DFT results

## orthorhombic Gd₃ScO₆ in Cmc2₁, 300 K
r2SCAN results
a-axis phonon thermal conductivity κph: 3.5 W/m-K
lattice contribution to the b-axis thermal conductivity: 3.4 W/m-K
κL along c: 5.0 W/m-K

## orthorhombic BaCrF₅ in P2₁2₁2₁, 300 K
r²SCAN+U results
a-axis phonon thermal conductivity κph: 1.3 W/m-K
lattice contribution to the b-axis thermal conductivity: 1.3 W/m-K
κL along c: 1.4 W/m-K